Simulation summary

r2SCAN gives ordered Ba<sub>0.5</sub>Sr<sub>0.5</sub>F<sub>2</sub> (space group I4<sub>1</sub>/amd, No. 141) a C<sub>V</sub> at 50 K of 15.3 J/(mol K), a C<sub>V</sub> at 100 K of 40.8 J/(mol K), a C<sub>V</sub> at 200 K of 62.4 J/(mol K), a C<sub>V</sub> at 298 K of 68.7 J/(mol K), a C<sub>V</sub> at 600 K of 73.2 J/(mol K) and a C<sub>V</sub> at 1000 K of 74.4 J/(mol K).
r2SCAN+rVV10 predicts that MnV<sub>2</sub>Se<sub>4</sub>S<sub>2</sub> (space group R3m, No. 160) has a C<sub>V</sub> at 50 K of 48.6 J/(mol K), a C<sub>V</sub> at 100 K of 123.3 J/(mol K), a C<sub>V</sub> at 200 K of 187.2 J/(mol K), a C<sub>V</sub> at 298 K of 206.1 J/(mol K), a C<sub>V</sub> at 600 K of 219.6 J/(mol K) and a C<sub>V</sub> at 1000 K of 222.3 J/(mol K).
r2SCAN predicts that YMnS<sub>3</sub> (space group Pnma, No. 62) has a C<sub>V</sub> at 50 K of 26.5 J/(mol K), a C<sub>V</sub> at 100 K of 67.0 J/(mol K), a C<sub>V</sub> at 200 K of 103.5 J/(mol K), a C<sub>V</sub> at 298 K of 114.0 J/(mol K), a C<sub>V</sub> at 600 K of 122.0 J/(mol K) and a C<sub>V</sub> at 1000 K of 123.5 J/(mol K).
Experimentally, PbWO4 (I41/a) has a heat capacity of 119.64 J/(mol K) (298 K). r2SCAN gives raspite (lead tungsten oxide) (PbWO4) (space group P2<sub>1</sub>/c, No. 14) a C<sub>V</sub> at 50 K of 34.2 J/(mol K), a C<sub>V</sub> at 100 K of 61.8 J/(mol K), a C<sub>V</sub> at 200 K of 96.6 J/(mol K), a C<sub>V</sub> at 298 K of 115.8 J/(mol K), a C<sub>V</sub> at 600 K of 138.6 J/(mol K) and a C<sub>V</sub> at 1000 K of 145.2 J/(mol K).
r2SCAN gives La15GdO24 (space group C2) a C<sub>V</sub> at 50 K of 168 J/(mol K), a C<sub>V</sub> at 100 K of 436 J/(mol K), a C<sub>V</sub> at 200 K of 744 J/(mol K), a C<sub>V</sub> at 298 K of 864 J/(mol K), a C<sub>V</sub> at 600 K of 960 J/(mol K) and a C<sub>V</sub> at 1000 K of 984 J/(mol K).
r2SCAN+U gives CsMnCl3·2H2O (space group Pcca) a C<sub>V</sub> at 50 K of 68 J/(mol K), a C<sub>V</sub> at 100 K of 122 J/(mol K), a C<sub>V</sub> at 200 K of 168 J/(mol K), a C<sub>V</sub> at 298 K of 191 J/(mol K), a C<sub>V</sub> at 600 K of 220 J/(mol K) and a C<sub>V</sub> at 1000 K of 236 J/(mol K).
r2SCAN+rVV10 predicts that C<sub>8</sub>H<sub>20</sub>Cu<sub>3</sub>N<sub>2</sub>O<sub>14</sub>P<sub>4</sub> (space group P-1, No. 2) has a C<sub>V</sub> at 50 K of 87 J/(mol K), a C<sub>V</sub> at 100 K of 214 J/(mol K), a C<sub>V</sub> at 200 K of 408 J/(mol K), a C<sub>V</sub> at 298 K of 546 J/(mol K), a C<sub>V</sub> at 600 K of 842 J/(mol K) and a C<sub>V</sub> at 1000 K of 1025 J/(mol K).
r2SCAN predicts that Nd<sub>3</sub>Si<sub>2</sub>O<sub>8</sub>Cl (space group Pnma, No. 62) has a C<sub>V</sub> at 50 K of 45 J/(mol K), a C<sub>V</sub> at 100 K of 118 J/(mol K), a C<sub>V</sub> at 200 K of 207 J/(mol K), a C<sub>V</sub> at 298 K of 255 J/(mol K), a C<sub>V</sub> at 600 K of 316 J/(mol K) and a C<sub>V</sub> at 1000 K of 336 J/(mol K).